Computed values

compound	symmetry	system	functional	remark	result
La₂Rh₃ZnSb₄	P4̄m2	-	r²SCAN	-	450 nm reflectance 45 %; 550 nm reflectance 44 %; 633 nm reflectance 45 %; 650 nm reflectance 45 %
BaSnHf₂O₆	Pmm2	-	GGA-PBEsol	-	electron effective mass 0.88 mₑ
alpha-zinc pyrovanadate	-	N_O, at (0.22, 0.27, 0.36), Wyckoff 8f, defect E_form minimized over allowed chemical potentials	r2SCAN with HSE06 band edges	-	E_form (E_F at midgap) 3.44 eV
TiPd₄Ni₃Ge₄	P4̄2m	(001) surface, t_film = 12.8 Å	GGA-PBEsol	-	workfunction 4.68 eV
CuAu-type InGaP₂	-	V_P×, P-rich	r²SCAN	-	unrelaxed formation energy E_f 3.77 eV
Ti₃Al (0001) (P6₃/mmc)/Bi₂Te₃ (0001) (R3̄m) interface	-	-	r2SCAN+rVV10	-	minimum atom–atom distance between film and substrate 2.68 Å
UFe₂Ge₂	I4/mmm	-	r²SCAN	-	plasma energy ħω_p 3.76 eV; Fermi velocity v_F (rms) 4.01 ×10⁵ m/s; resistivity–mean free path product (ρλ) 16.2 ×10⁻¹⁶ Ω m²; minimum plasma frequency 3.54 eV; maximum plasma frequency 4.15 eV; ρ_0λ along the best axis 13.4 ×10⁻¹⁶ Ω m²
Zn₂WO₄	C2/c	300 K	r2SCAN+U	-	frequency at 50% cumulative lattice thermal conductivity for 100 nm grains 56 cm-1; frequency at 90% cumulative lattice thermal conductivity for 100 nm grains 446 cm-1
CeVBr₆	C2/m	-	r2SCAN+U+rVV10	-	spontaneous magnetization 0.14 T
CuMnOSe	Pmmn	-	r2SCAN+rVV10	-	density 5.99 g/cm³; decomposition energy ΔE_d (compound minus competing phases) 62 meV/atom; atomization energy per atom 4.35 eV/atom
C9H10NO9Sm	P-1	-	r2SCAN+rVV10	-	V_zz at the N nucleus -3.96 ×10²¹ V/m²; nitrogen electric field gradient (EFG) asymmetry parameter 0.55; absolute value of eQV_zz/h at the nitrogen nucleus 1.96 MHz; highest NQR transition frequency for N 1.74 MHz
Hf2CuH2	I4/mmm	-	r²SCAN	-	c-axis resistivity scaling figure of merit (ρ_0λ) 11.46 10⁻¹⁶ Ω m²
amorphous Ge23Sb22Se55	-	-	r²SCAN	a learned potential made the glass	static relative permittivity 17.955
Cr₂Al	I4/mmm	-	r²SCAN	-	number of electrons in occupied 3d states per Cr atom 5.1; mean energy of the filled chromium 3d states measured from the Fermi level -2.55 eV; number of electrons in occupied 3p states per Al atom 2.4; mean energy of the filled aluminum 3p states measured from the Fermi level -3.74 eV
TiNiCu4Al2	Pmmm	-	HSE	-	volume per atom 12.9 Å³/atom
Ba2Al2O5	P4/mmm	-	r²SCAN	-	electron effective mass 0.68 mₑ